manganese(II) hexacyanoruthenate(II) (Mn$_2$Ru(CN)$_6$) (space group #162) was studied in DFT (r2SCAN), where its cell volume V equals 211.8 Å³, its number of formula units Z equals 1 and its volume per atom equals 14.12 Å³.
Within DFT (LDA), W$_2$S$_3$Se (space group #156) is found to have a volume of the conventional unit cell of 106.3 Å³ and a number of formula units Z of 1.
MgGa2Te4 (space group I422) was studied in DFT (LDA), where its unit cell volume (14 atoms) equals 396.7 Å³.
Within DFT (r2SCAN), LiZn$_2$GaO$_4$ (space group #121) is found to have a unit cell volume (16 atoms) of 180.3 Å³.